Computed values

Task: estimate the PBEsol+DMFT result for VSi₅C₆ (P3m1).
Answer: coefficient of the T-linear term in the electronic heat capacity 15.64 mJ/(mol K²)

Q: What does r²SCAN give for Sr2MnPt4Ga3 (P-4m2)?
A: The formation energy relative to the convex hull is 9 meV per atom, the cohesion energy is 4.69 eV atom⁻¹, the D(EF) is 0.46 per eV per atom, the band value of the electronic specific heat coefficient is 10.9 mJ/(mol K²), the ρ_calc is 10.31 g/cm^3 and the formation energy per atom including spin-orbit coupling is -0.864 eV atom⁻¹.